Crystal, Space group, Theory, Result
CsPtO2, Cmcm, HSE06, highest Pt on-site moment magnitude within atom-centered spheres 0.32 μB; highest O on-site moment magnitude within atom-centered spheres 0.24 μB
LiCo(PO4)F, P-1, HSE06, highest Co on-site moment magnitude within atom-centered spheres 3.15 μB; highest O on-site moment magnitude within atom-centered spheres 0.13 μB
Cs2CaMnBr6, P-3m1, HSE06, highest Mn on-site moment magnitude within atom-centered spheres 4.56 μB
KGeF6, R-3m, HSE06, highest F on-site moment magnitude within atom-centered spheres 0.16 μB
Sr2YCo2GaO7, Ima2, HSE06, highest Co on-site moment magnitude within atom-centered spheres 2.50 μB
LiAgFeBr5, C2/c, HSE06, highest Fe on-site moment magnitude within atom-centered spheres 3.90 μB; highest Br on-site moment magnitude within atom-centered spheres 0.14 μB